Simulation summary

Calculations on beta-Si3N4 with PBE+D3(BJ) yield a volume of the conventional unit cell of 146.4 Å³ and a number of atoms in the cell of 14. Calculations on Ba2AuScO4 in P4/mmm with r2SCAN yield a volume of the conventional unit cell of 141.9 Å³, a number of atoms in the cell of 8 and a volume per atom of 17.74 Å³. With r2SCAN, we obtain for NbPS in Immm a volume of the conventional unit cell (12 atoms) of 196.2 Å³ and a volume per atom of 16.35 Å³. With r2SCAN, we obtain for gadolinium silver sulfide (GdAgS2) in R-3m a volume of the conventional unit cell (hexagonal axes) of 260.4 Å³ and a number of formula units Z of 3. Calculations on nickel palladium silicide (NiPdSi2) in P21 with r2SCAN yield a volume of the conventional unit cell of 101.7 Å³ and a number of atoms in the cell of 8. With r²SCAN+rVV10, we obtain for the Na-Al-Bi compound Na3AlBi2 in Ibam a volume of the conventional unit cell of 695.3 Å³, a number of atoms in the cell of 24 and a volume per atom of 28.97 Å³. Calculations on palladium selenide (Pd6Se) in Pnma with r²SCAN+rVV10 yield a volume of the conventional unit cell of 439.3 Å³ and a number of atoms in the cell of 28. Calculations on the Au-Ni-Co-In compound AuNiCo6In4 in P3m1 with PBEsol yield a volume of the conventional unit cell (12 atoms) of 170.9 Å³. With LAK, we obtain for zinc lead phosphide (ZnPbP2) in P-4m2 a volume of the conventional unit cell of 100.6 Å³, a number of formula units Z of 1 and a volume per atom of 25.16 Å³. Calculations on lanthanum nickel silicide (LaNiSi2) in R3m with SevenNet-0 (machine-learned potential) yield a volume of the conventional unit cell (hexagonal axes, Z = 3) of 223.3 Å³. Calculations on Ta2W2Se5Te3 in P3m1 with rev-vdW-DF2 yield a volume of the conventional unit cell of 276.8 Å³ and a number of atoms in the cell of 12. Calculations on Re2PCl13 in P21/m with r²SCAN+rVV10 yield a volume of the conventional unit cell of 821.4 Å³ and a number of formula units Z of 2.